First-principles data

Au1 La1 Se2 (Pbcm, #57), (110) facet, 2 Se termination above LaSe, from the bulk band edges by r2SCAN+rVV10 -> CBM depth below vacuum 3.9 eV
angelellite (Fe4O3(AsO4)2), (10-2) facet, O termination above O, from the bulk band edges by HSE06 -> CBM depth below vacuum 4.8 eV
Nd3 O7 Ta1 (C222_1, #20), (001) facet, Nd2O3 termination above O, from the bulk band edges by HSE06 (remark: 4f levels left out) -> CBM depth below vacuum -0.1 eV
Ba3 N8 O6 P6 (P-3, #147), (10-10) facet, P termination above O, from the bulk band edges by HSE06 -> CBM depth below vacuum -0.3 eV
Ga2 Sn1 Te1 (I-42d, #122), (110) facet, half a plane of Ga2 Sn1 Te1 termination above Ga2 Sn1 Te1 and Ga2 Sn1 Te1, from the bulk band edges by r2SCAN+rVV10 -> CBM depth below vacuum 4.3 eV
Cl3 Li1 Zn1 (C2/m, #12), isolated sheet, 2L by vdW-DF-cx -> CBM depth below vacuum 3.4 eV
C2H10AlB5N2O10 (Pc, #7), (100) facet, H termination above OH2, from the bulk band edges by r2SCAN+rVV10 -> CBM depth below vacuum 0.6 eV
α-CoV2O6 (C2/m), (001) surface, ending in O over V, from the bulk band edges by HSE06 -> CBM depth below vacuum 4.0 eV
chromium(III) oxychloride, isolated sheet by PBEsol+U -> CBM depth below vacuum 5.1 eV
SrGeV2O8 (C2/m), (100) surface, 8.4 Å film by HSEsol -> CBM depth below vacuum 5.0 eV
Au2 O10 Se3 (Cmc2_1, #36), (010) facet, Au2Se2O4 termination above Se, from the bulk band edges by HSE06 -> CBM depth below vacuum 5.9 eV
Ag1 Cu2 P1 Se4 (I-42m, #121), (110) facet, Se termination above 2 Cu, from the bulk band edges by HSE06 -> CBM depth below vacuum 4.8 eV
O8 Pb2 Te1 U1 (P2_1/c, #14), (010) facet, O termination above Pb, from the bulk band edges by HSE06 -> CBM depth below vacuum 3.2 eV
HP2-silicon disulfide, (100) facet, half a plane of Si termination above 0.5 S (out of 2 S), 1.5 S (out of 2 S), half a plane of Si and S, from the bulk band edges by HSE06 -> CBM depth below vacuum 3.2 eV
Ca2MgO3 (P-3m1), (11-20) surface, 6.5 Å film by r2SCAN+D3(BJ) -> CBM depth below vacuum 1.2 eV
HfPtSe3Te (Cm), sheet, 1 layer by HSE06+D3(BJ) (remark: doubtful) -> CBM depth below vacuum 4.5 eV
wadsleyite (Mg2SiO4) (Imma), (001) surface, ending in half a plane of Mg4O4 over 2 O, from the bulk band edges by r²SCAN -> CBM depth below vacuum 1.8 eV
Ag2Al2Se3S (C2), (001) surface, ending in Ag over Se, from the bulk band edges by HSE06 -> CBM depth below vacuum 3.8 eV
F6 In1 Mo1 Zn1 (P312, #149), (11-20) facet, 8.2 Å thick by r2SCAN+rVV10 -> CBM depth below vacuum 3.4 eV
Cd1 Pb4 S3 Se2 (R3m, #160), (11-20) facet, 6.2 Å thick by r²SCAN (remark: doubtful: the cell's symmetry or starting geometry may have kept it from a lower structure) -> CBM depth below vacuum 4.0 eV
SnGe4C (I-4m2), (100) surface, 5.7 Å film, hydrogen-capped by HISS (remark: doubtful: this k-mesh is coarse for a metal) -> CBM depth below vacuum 3.7 eV
C3NH5Cl, isolated sheet by r²SCAN -> CBM depth below vacuum 2.5 eV
MgCd3S3Se (P3m1), (11-20) surface, 10.4 Å film by PBEsol -> CBM depth below vacuum 4.2 eV
Ba2CaSeO6 (Fm-3m), (110) surface, 11.5 Å film by HISS+SOC -> CBM depth below vacuum 2.5 eV
Ga1 O6 Y3 (Cmc2_1, #36), (010) facet, 2 O termination above O and 3 Y, from the bulk band edges by HSE06 -> CBM depth below vacuum 2.5 eV
Ag2 Fe1 Ge1 Se4 (Pmn2_1, #31), (010) facet, Ag2Se2 termination above FeGeSe, from the bulk band edges by r²SCAN -> CBM depth below vacuum 4.6 eV
Cd2Zn2TeSe3 (C2), (11-1) surface, ending in Te over CdZn, from the bulk band edges by HSE06 -> CBM depth below vacuum 4.3 eV
P6 Sn2 Sr5 (Pbam, #55), (100) facet, half a plane of Sr termination above P, from the bulk band edges by r2SCAN+rVV10 -> CBM depth below vacuum 2.3 eV
Be1 Te4 Zn3 (I-42m, #121), (001) facet, half a plane of Zn termination above 2 Te, from the bulk band edges by HSE06 -> CBM depth below vacuum 2.6 eV
tin dioxide (Pbcn, #60), (001) facet, O termination above Sn, O, O, Sn, O, O and Sn, from the bulk band edges by HSE06 -> CBM depth below vacuum 6.0 eV; vs experiment: SnO2 (rutile, P42/mnm): surface electron affinity = 4.5 eV (approximate, from conduction band minimum versus vacuum)
Al1 Ga1 In2 S3 Se1, isolated sheet by TPSS (remark: doubtful) -> CBM depth below vacuum 4.1 eV
Bi3 Br2 Na1 O4 (Amm2, #38), (110) facet, 7.8 Å thick by HISS -> CBM depth below vacuum 2.7 eV